{"formula": "monoclinic Y2Be2SiO7", "sg": "C2/c", "xc": "r2SCAN+U ΔSCF, scaled to measurement", "remark": "in a strongly distorted host", "estimated energy of Ce³⁺'s lowest 4f-5d absorption [eV]": 3.56}
{"formula": "tetragonal Th3SbN3", "sg": "P4_2/mnm", "xc": "DFT-HSE06", "calculated least direct gap [eV]": 1.26}
{"formula": "Cd2Ga2O5", "sg": "R3m", "xc": "DFT-HSE06", "volume [Å³ per atom]": 12.5}
{"formula": "InGa2Al2BAs6", "sg": "Cm", "xc": "DFT-PBEsol", "volume [Å³ per atom]": 22.0}
{"formula": "monoclinic Ce2Ta2O7Cl2", "sg": "C2/m", "xc": "r2SCAN+U", "energy above hull [meV/atom]": 0.0, "density [g/cm³]": 7.05}
{"formula": "monoclinic Ge2OF4", "sg": "Cc", "xc": "r2SCAN+rVV10", "remark": "without LO-TO splitting", "top optical phonon [cm⁻¹]": 934}
{"formula": "cubic LiHfPtGa", "sg": "F-43m", "xc": "PET-OMAD-S (machine-learned potential)", "bulk modulus [GPa]": 140}
{"formula": "tetragonal MgMn4Sn6", "sg": "I-42m", "xc": "DFT-r2SCAN", "nearest neighbours (Mn–Mn) [Å]": 2.58, "nearest neighbours (Mn–Sn) [Å]": 2.61, "nearest neighbours (Mg–Sn) [Å]": 3.23}
{"formula": "monoclinic barium azide", "sg": "P2_1/m", "xc": "DFT-PBEsol", "static permittivity": 7.4, "observed": "static permittivity = 7.7"}
{"formula": "cubic FeNi3(110) with a cubic ThRh3(110) overlayer", "xc": "r2SCAN+rVV10", "work of separation [J/m²]": 4.40, "shortest distance across [Å]": 2.38, "contact potential [eV]": 0.19}
{"formula": "orthorhombic Sc3BiSb2", "sg": "Immm", "xc": "r2SCAN+rVV10", "shear modulus [GPa]": 40.2, "Young's modulus [GPa]": 101, "Poisson ratio": 0.26, "density [g/cm³]": 6.33, "hydrostatic bulk modulus [GPa]": 70.2, "universal anisotropy index": 1.1}
{"formula": "P63mc CdS(10-10) on P-3m1 CaCd2Sb2(0001)", "xc": "r2SCAN+rVV10", "work of separation [J/m²]": 0.665, "shortest distance across [Å]": 2.56, "interface dipole [eV]": 1.09}